r2SCAN meta-GGA predicts that orthorhombic SrCu2GaAl2 [Cmcm] has a formation energy of -0.35 eV per atom.
r2SCAN meta-GGA predicts that CaIn2SnO6 [R3] has a mean Bader charge (Ca) of 1.60 e, a mean Bader charge (In) of 1.94 e, a mean Bader charge (Sn) of 2.53 e and a mean Bader charge (O) of -1.33 e.
r²SCAN+D3(BJ) gives rhombohedral Sr2IrNi [R3m] a density of states within about 0.2 eV of the Fermi level of 1.265 states/eV per atom and a mean Fermi velocity of 2.259 10⁵ m/s.
r²SCAN+rVV10 predicts that triclinic C28H32O4S2 [P-1] has a bulk modulus of 12 GPa.
r2SCAN meta-GGA gives TaNi4Pd [F-43m] a field gradient Vzz (Ta) of 0.00 ×10²¹ V/m², a field gradient Vzz (Ni) of -0.91 ×10²¹ V/m², a field gradient's asymmetry (Ni) of 0.00, a quadrupole coupling size (Ni) of 3.58 MHz, a highest NQR line (Ni) of 1.79 MHz and a field gradient Vzz (Pd) of 0.00 ×10²¹ V/m².
r2SCAN meta-GGA gives ZnSbF6 [R-3] a bulk modulus of 15 GPa.
DFT (PBEsol) gives triclinic ordered Sr0.5Ca0.5Sb2 [P-1] ((001) plane strained biaxially by +1%) a volume of 29.2 Å³ per atom.
HSE06 hybrid DFT predicts that Ba3SrMg2Si4O14 [Cm] has a calculated least direct gap of 6.41 eV and a calculated band gap with spin-orbit coupling of 6.27 eV.